First-principles data

- Li8YO6 [R-3]: HSE06 computed spin-resolved band gap (one channel) 7.26 eV
- NiMnVS4 [Imma]: HSE06 computed spin-resolved band gap (one channel) 1.28 eV
- AgMnP2Se6 [C2]: HSE06 computed spin-resolved band gap (one channel) 2.44 eV
- Cs2PuSe2Cl2 [I4/mmm]: HSE06 computed spin-resolved band gap (one channel) 3.55 eV
- KMn5Br12 [C2/m]: HSE06 computed spin-resolved band gap (one channel) 4.76 eV
- Na2Mn2PaSe6 [C2/m]: HSE06 computed spin-resolved band gap (one channel) 2.81 eV
- Rb4LiZn3F12 [Im-3m]: HSE06 computed spin-resolved band gap (one channel) 7.84 eV
- Ba2Fe11Ge2O22 [P-3m1]: HSE06 computed spin-resolved band gap (one channel) 3.22 eV
- FeCoNiGa [F-43m]: HSE06 computed spin-resolved band gap (one channel) 1.41 eV
- Sr3YCo2O8 [Pm]: HSE06 computed spin-resolved band gap (one channel) 3.43 eV
- RbCuMnS3 [P21/m]: HSE06 computed spin-resolved band gap (one channel) 1.79 eV
- Cu13CrGe3S16 [P-43n]: HSE06 computed spin-resolved band gap (one channel) 0.42 eV
- CsMgMn2Cl8 [P-3]: HSE06 computed spin-resolved band gap (one channel) 6.00 eV
- Cu3Ni4NbO12 [Cm]: HSE06 computed spin-resolved band gap (one channel) 2.52 eV
- CuRh(SO4)2 [C2/m]: HSE06 computed spin-resolved band gap (one channel) 3.00 eV
- LaMnO3 [Pnma]: HSE06 (remark: The relaxation evened out unequal bonds, which can close an insulator's gap, so this zero is probably false) computed spin-resolved band gap (one channel) 5.21 eV